We ran r²SCAN on Zn2HfO4 (C2/m) and found that its unit cell volume (28 atoms) is 326.5 Å³.
When Si3P4 (Fd-3m) is calculated with MS2, the unit cell volume (Z = 8) is 937.3 Å³.
We ran SevenNet-l3i5 (machine-learned potential) on ZnCl2 (I-42d) (remark: doubtful: it relaxed to a cell whose proportions differ from the given one's by over 8%) and found that its volume of the conventional unit cell (Z = 4) is 362.3 Å³.
When FeIr3 (Pm-3m) is calculated with GGA-PBE (remark: not the ground state), the conventional cell volume (4 atoms) is 56.01 Å³.
When Hf2AlC MAX phase (P6_3/mmc) is calculated with GGA-PBEsol, the volume of the unit cell is 130.2 Å³, the number of atoms in the cell is 8 and the volume per atom is 16.28 Å³.
We ran GGA-PBEsol on In3AlSbP2As (Ima2) and found that its volume of the conventional unit cell is 859.3 Å³, its number of formula units Z is 4 and its volume per atom is 26.85 Å³.
We ran r²SCAN on RbSrOs2O8 (C2/m) and found that its conventional cell volume is 448.3 Å³, its number of atoms in the cell is 24 and its volume per atom is 18.68 Å³.
When PbMgZnSe3 (P3m1) is calculated with HSE, the conventional cell volume (6 atoms) is 173.3 Å³.
We ran GGA-PBEsol on TiCo6Ge6 (P6/mmm) and found that its unit cell volume is 162.9 Å³ and its number of atoms in the cell is 13.
We ran r²SCAN on Li8N2Te (I41md) and found that its unit-cell volume (Z = 4) is 537.7 Å³.
We ran GGA-PBEsol on ordered Ba0.5Sr0.5BiCuS3 (Amm2) and found that its cell volume V is 543.1 Å³ and its number of atoms in the cell is 24.
We ran r²SCAN on rutile vanadium(IV) oxide (P4_2/mnm) and found that its unit cell volume (6 atoms) is 58.81 Å³.
We ran GGA-PBEsol on strontium manganese trioxide (P6_3/mmc) (remark: not the ground state) and found that its volume of the unit cell is 121.4 Å³ and its number of atoms in the cell is 10.
When Ag3BiS4 (I-42m) is calculated with HSE, the cell volume (Z = 2) is 405.4 Å³ and the volume per atom is 25.34 Å³.
When ordered InTe0.5Se0.5 (P4/mmm) is calculated with PET-MAD-S 1.6 (machine-learned potential), the unit cell volume is 104.2 Å³, the number of atoms in the cell is 4 and the volume per atom is 26.04 Å³.
When BaCaAg2Bi2 (P-3m1) is calculated with r²SCAN+rVV10, the cell volume V is 175.3 Å³ and the number of formula units Z is 1.
When Ta3NbMo4 (Im-3m) is calculated with HSE, the cell volume is 263.4 Å³ and the number of formula units Z is 2.
When Cs3NbSe2Te2 (Fmm2) is calculated with r²SCAN+rVV10+SOC, the volume of the conventional unit cell is 1399 Å³ and the number of atoms in the cell is 32.
We ran r²SCAN on Y2Pd9Te (P4/mmm) and found that its cell volume V (12 atoms) is 203.9 Å³.
We ran GGA-PBEsol on LaCo2Ga9 (P6/mmm) and found that its volume of the unit cell is 199.2 Å³ and its number of atoms in the cell is 12.
When RbZrBr3 (P63/mmc) is calculated with r²SCAN, the volume of the conventional unit cell is 317.7 Å³ and the number of formula units Z is 2.
We ran HSE on Y5Sc3As4P4 (C2/m) and found that its volume of the unit cell is 705.5 Å³ and its number of atoms in the cell is 32.
We ran r²SCAN on Ba2CdAl7 (P-4m2) and found that its volume of the conventional unit cell (10 atoms) is 240.9 Å³.
When Cd4SeTe3 (Pm) is calculated with PET-OMat-S (machine-learned potential), the cell volume is 277.4 Å³, the number of formula units Z is 1 and the volume per atom is 34.67 Å³.
We ran GFN1-xTB (tight binding) on Ge5Si3 (P3m1) and found that its unit-cell volume is 187.4 Å³, its number of formula units Z is 1 and its volume per atom is 23.42 Å³.
When tristrontium diphosphide (P-3m1) is calculated with LDA, the unit-cell volume (5 atoms) is 143.8 Å³.
When Li2AlF5 (Immm) is calculated with r²SCAN, the unit cell volume (16 atoms) is 175.0 Å³.
When ordered CaSe0.5Te0.5 (P-6m2) is calculated with PET-OMAD-S (machine-learned potential), the cell volume V is 139.7 Å³ and the number of atoms in the cell is 4.
We ran GGA-PBE on rock-salt calcium monoselenide and found that its unit-cell volume (8 atoms) is 212.2 Å³.
When tetragonal lithium yttrium fluoride is calculated with r²SCAN, the unit cell volume (24 atoms) is 285.6 Å³.
When Ca2CrO4 (I4/mmm) is calculated with optPBE-vdW, the unit-cell volume (Z = 2) is 167.0 Å³ and the volume per atom is 11.93 Å³.
We ran LDA on MgGaInSe2Te2 (C2) and found that its unit cell volume is 397.0 Å³ and its number of atoms in the cell is 14.